{"formula": "CsNbB2O6", "sg": "Pmn21", "xc": "r2SCAN meta-GGA", "distance to the next valence band [eV]": 0.00}
{"formula": "LuCu2ScO2Se2", "sg": "P4mm", "xc": "r2SCAN meta-GGA", "distance to the next valence band [eV]": 0.00}